Simulation summary

LaCoHf₂N₄ (space group Immm) was studied in PET-OMat, harmonic, at constant volume, on a structure that the potential relaxed and DFT didn't, where its MLIP harmonic CV(298 K) equals 158.4 J/(mol K). Within r2SCAN+rVV10, amorphous B42C41Si10H7 at 2.721 g/cm³ (remark: a learned potential made the glass; the glass is under strong stress) is found to have a phonon contribution to the entropy at 300 K of 0.796 k_B per atom and a zero-point energy per atom of 144 meV atom⁻¹. Co₆BGa₂ (space group P-62m) was studied in PBEsol+DMFT, where its Sommerfeld constant equals 127.17 mJ/(mol K²). Cr₂Rh₃Zn (space group Pmmm) was studied in r2SCAN meta-GGA, where its energy above the convex hull equals 37 meV atom⁻¹, its energy of cohesion equals 4.36 eV atom⁻¹, its DOS at the Fermi level equals 0.83 per eV per atom, its bare linear specific-heat coefficient γb equals 11.70 mJ/(mol K²) and its calculated density equals 9.79 g/cc.